According to DFT-r2SCAN, RbZnCdBO3Cl2 (space group R3) has a unit cell volume (hexagonal axes) of 634.9 Å³ and a number of formula units Z of 3.
According to MACE-MPA-0 (machine-learned potential), chalcopyrite CuBSe2 (space group I-42d) has a unit cell volume of 282.0 Å³, a number of formula units Z of 4 and a volume per atom of 17.62 Å³.